| Compound | Symmetry | Functional | Result |
|---|---|---|---|
| tetragonal Ba2Cl4K2S | I4/mmm | DFT-r2SCAN | unit cell volume 571.9 Å³; number of atoms in the cell 18; volume per atom 31.77 Å³ |
| monoclinic Ga5InSe5Te | Cm | r2SCAN+rVV10 | unit cell volume 634.9 Å³; number of formula units Z 2; volume per atom 26.45 Å³ |
| Gd15GaAl4 | R3 | PBE+U | unit cell volume (hexagonal axes) 1735 Å³; number of formula units Z 3; volume per atom 28.91 Å³ |
| TaWMo2 | F-43m | DFT-r2SCAN | unit cell volume (16 atoms) 259.1 Å³ |
| tetragonal BrClIn2O8Sb4 | I4/mmm | revTPSS | conventional cell volume 491.0 Å³; number of formula units Z 2 |
| Sr-åkermanite (strontium magnesium disilicate) | - | MS2 | volume of the unit cell (Z = 2) 330.7 Å³ |
| rhombohedral F6FeK | R-3 | WC | volume of the conventional unit cell (hexagonal axes) 333.2 Å³; number of atoms in the cell 24 |
| orthorhombic As4Co4Y3 | Immm | DFT-HSE06 | conventional cell volume 362.0 Å³; number of formula units Z 2 |
| Zr7GeO8Se8 | R3 | r2SCANh | unit-cell volume (hexagonal axes) 1214 Å³; number of formula units Z 3; volume per atom 16.86 Å³ |
| hexagonal LiNaO2 | P-6m2 | DFT-r2SCAN | unit cell volume 43.61 Å³; number of formula units Z 1; volume per atom 10.90 Å³ |
| KAgCuF6 | C2/c | r2SCAN+rVV10 | unit cell volume (36 atoms) 506.9 Å³; volume per atom 14.08 Å³ |
| tetragonal CoCu4Ni3 | P-4m2 | DFT-r2SCAN | conventional cell volume 88.33 Å³; number of formula units Z 1 |
| trigonal Cd6S5Se | P3m1 | Stillinger-Weber (force field) | unit cell volume (12 atoms) 303.5 Å³ |
| orthorhombic HfO5SnZr | Pnma | r2SCAN+rVV10 | unit cell volume (32 atoms) 419.8 Å³; volume per atom 13.12 Å³ |
| trigonal AsBe2I | P3m1 | PBE+D3(BJ) | unit-cell volume (4 atoms) 84.21 Å³; volume per atom 21.05 Å³ |
| tetragonal AgO4SbZn | I-4 | SevenNet-0 (machine-learned potential) | conventional cell volume (14 atoms) 239.6 Å³ |
| rhombohedral Al2MgSe4 | R-3m | DFT-r2SCAN | unit cell volume (hexagonal axes) 517.6 Å³; number of formula units Z 3 |
| In3VO6 | R-3 | DFT-HSE06 | volume of the unit cell (hexagonal axes, Z = 6) 739.2 Å³ |
| PdCo2 | P-3m1 | EAM (force field) | unit-cell volume (Z = 1) 37.85 Å³ |
| rhombohedral FeN6Ta3 | R-3 | r2SCAN+rVV10 | unit-cell volume (hexagonal axes, Z = 6) 663.6 Å³ |
| Mo4AuC2As | P-6m2 | DFT-r2SCAN | conventional cell volume (Z = 1) 109.7 Å³ |
| zinc-blende ZnS | F-43m | r2SCAN+D3(BJ)-ATM+SOC | volume of the unit cell 154.8 Å³; number of formula units Z 4; volume per atom 19.35 Å³ |
| L12 Ag3Au | - | DFT-HSE06 | cell volume (Z = 1) 70.47 Å³ |
| Co2Al2Si | P-3m1 | DFT-PBEsol | cell volume V (Z = 1) 63.22 Å³ |
| tetragonal Li2O6SbTa | P4/m | PET-OMAD-S (machine-learned potential) | unit cell volume 112.5 Å³; number of formula units Z 1; volume per atom 11.25 Å³ |
| tetragonal Pt7Ti | I4/mmm | GFN1-xTB (tight binding) | cell volume V 269.1 Å³; number of formula units Z 2 |
| monoclinic La8Mn4O17 | C2 | PBE+U | volume of the conventional unit cell (Z = 2) 828.2 Å³ |
| tetragonal Mo5N29Ti25 | P4/m | DFT-r2SCAN | conventional cell volume 570.5 Å³; number of atoms in the cell 59; volume per atom 9.670 Å³ |
| rhombohedral Li8O6Zr | R-3 | rigid-ion Morse (force field) | unit cell volume (hexagonal axes, 45 atoms) 411.4 Å³; volume per atom 9.142 Å³ |
| hexagonal SnTi3 | - | PET-OMAD-S (machine-learned potential) | cell volume V 138.8 Å³; number of formula units Z 2 |
| orthorhombic AlGaP2 | Pmmn | GFN1-xTB (tight binding) | unit cell volume 143.1 Å³; number of formula units Z 2 |
| hexagonal BrITh | P63/mmc | r2SCAN+rVV10 | conventional cell volume (Z = 4) 399.2 Å³ |